Na substituting for In (11-fold site) in Ni2In3 (P-3m1) (1 in 27) was studied in r²SCAN, where its mean distance between the dopant and its 11 nearest neighbours equals 2.926 Å and its relative change in mean atomic volume equals 0.206 %.